Calculated properties

Crystal & Symmetry & Functional & Result \\
\hline
IrPTe & Pmn21, no. 31 & r²SCAN & volume of the conventional unit cell (6 atoms) 115.7 Å³ \\
TiZrO4 & P4/mmm, no. 123 & SevenNet-l3i5 (machine-learned potential) & cell volume 62.59 Å³; number of atoms in the cell 6 \\
Ti2ZnO & Cmcm, no. 63 & MACE-MPA-0 (machine-learned potential) & cell volume (16 atoms) 201.8 Å³ \\
MgSb4Te7 & P-3m1 & HSE06+D3 & volume of the conventional unit cell (Z = 1) 354.1 Å³ \\
RbKPdBrCl3 & Pm, no. 6 & HSE & unit cell volume 232.9 Å³; number of formula units Z 1 \\
K2S2O5 & P21/m, no. 11 & r2SCAN+rVV10 & cell volume 304.4 Å³; number of formula units Z 2; volume per atom 16.91 Å³ \\
NaY3Fe4Sn12 & Pm-3n, no. 223 & r²SCAN & conventional cell volume 899.2 Å³; number of formula units Z 2 \\
Ag2CdGeTe3S & Cm, no. 8 & r2SCAN+rVV10 & unit-cell volume (16 atoms) 464.2 Å³; volume per atom 29.01 Å³ \\
Cu2Bi2ZrO4Se2 & I4/mmm & rev-vdW-DF2 & cell volume V 340.9 Å³; number of formula units Z 2 \\
Be3ZnSeTe3 & Pmm2, no. 25 & r²SCAN & volume of the unit cell 180.2 Å³; number of formula units Z 1 \\
SnSiTe3 & C2/m, no. 12 & r²SCAN & unit cell volume 709.8 Å³; number of atoms in the cell 20 \\
BaGeV2O8 & P-3m1, no. 164 & GGA-PBEsol & unit-cell volume (Z = 1) 179.1 Å³ \\
SnPb3Se4 & Pm-3m, no. 221 & GGA-PBE & unit cell volume 236.4 Å³; number of formula units Z 1 \\
Zr2BiAsSe2 & Cm, no. 8 & PET-OMAD-S (machine-learned potential) & cell volume (12 atoms) 263.5 Å³; volume per atom 21.95 Å³ \\
YbPS4 & I41/acd, no. 142 & r²SCAN & cell volume (Z = 16) 2188 Å³ \\
anatase TiO2 & I41/amd & r²SCAN & cell volume V 136.8 Å³; number of atoms in the cell 12; volume per atom 11.40 Å³ \\